When AlAs₃Ga₂ [Cmc2₁, #36] is calculated with GFN1-xTB (tight binding), the volume of the unit cell is 557.0 Å³ and the number of atoms in the cell is 24.